First-principles data

r2SCAN + SOC gives electron carriers in tetragonal Ca1 Te2 in I4/mcm, #140 (remark: The undoped crystal's own electrons and holes change the coefficient by 10 μV/K or more up to 10¹⁸ per cm³ at 300 K, up to 10¹⁹ at 600 K and up to 10²⁰ at 900 K, and the second set's often at heavier doping and lower temperature too. Those values hang on the gap, and on giving electrons and holes the same relaxation time. r2SCAN usually makes a gap too narrow. HSE06 gives these bands a gap of 0.58 eV) an absolute Seebeck coefficient S(T = 900 K) at doping level N = 1e+18 cm⁻³ of -63 μV K⁻¹, an absolute Seebeck coefficient S(T = 900 K) at doping level N = 1e+19 cm⁻³ of -110 μV K⁻¹, an absolute Seebeck coefficient S(T = 900 K) at doping level N = 1e+20 cm⁻³ of -316 μV K⁻¹ and an absolute Seebeck coefficient S(T = 900 K) at doping level N = 1e+21 cm⁻³ of -198 μV K⁻¹.
r2SCAN + SOC gives holes in LiYbBi in Pnma (remark: The undoped crystal's own electrons and holes change the coefficient by 10 μV/K or more up to 10²¹ per cm³ at 300 K, up to 10²¹ at 600 K and up to 10²¹ at 900 K, and the second set's often at heavier doping and lower temperature too. Those values, of which some even have their sign reversed, hang on the overlap, and on giving electrons and holes the same relaxation time. r2SCAN can close a real gap; The holes are so heavy that they may hop rather than move in bands, which the calculation assumes) an absolute Seebeck coefficient S(T = 900 K) at doping level N = 1e+18 cm⁻³ of -72 μV K⁻¹, an absolute Seebeck coefficient S(T = 900 K) at doping level N = 1e+19 cm⁻³ of -72 μV K⁻¹, an absolute Seebeck coefficient S(T = 900 K) at doping level N = 1e+20 cm⁻³ of -73 μV K⁻¹ and an absolute Seebeck coefficient S(T = 900 K) at doping level N = 1e+21 cm⁻³ of -80 μV K⁻¹.